[DFT-PBEsol] Ca3Pd4In4 (I-43m, no. 217): electron-phonon-coupling-weighted log-average phonon energy = 6.3 meV, λ_ep⟨(ħω)²⟩ = 33 meV²